Q: What does DFT-r2SCAN give for Ba3NaO6Ta [R-3c]?
A: The in-plane (ab) electron effective mass is 1.5 m₀ and the effective mass of electrons along the crystallographic c axis is 0.60 m₀.

Task: estimate the r²SCAN+rVV10 result for BaCuSSe2Sm [Cmcm].
Answer: m_e*[100] 0.33 m₀, conduction-band effective mass along b 0.68 m₀ and effective mass of electrons along the crystallographic c axis 0.84 m₀

Q: What does r²SCAN+rVV10 give for Br4In2NaTl [P2/m]?
A: The electron effective mass at 7° from [101] is 0.39 m₀, the electron effective mass at 6° from [10−1] is 0.41 m₀ and the conduction-band effective mass along b is 0.42 m₀.

Task: estimate the r²SCAN+rVV10 result for C14H8N6Ni2 [C2/c].
Answer: electron effective mass at 20° from [10−1] 2.0 m₀, electron effective mass at 12° from [101] 3.0 m₀ and conduction-band effective mass along b 4.1 m₀

Q: What does r²SCAN+rVV10 give for C20H13ClO2S [P-1]?
A: The electron effective mass at 17° from [10−1] is 2.8 m₀, the effective electron mass along a direction 13° from [010] is 11 m₀ and the electron effective mass at 13° from [1−11] is 18 m₀.

Q: What does DFT-r2SCAN give for LaLiNpO5 [C2/c]?
A: The effective mass of electrons in the [101] direction is 1.9 m₀.

Task: estimate the r²SCAN+U result for CoGa2InO6 [C2/c].
Answer: electron effective mass at 3° from [101] 9.6 m₀

Task: estimate the r²SCAN+U result for Ca2FeO6Sb [P21/m].
Answer: effective mass of electrons in the [101] direction 27 m₀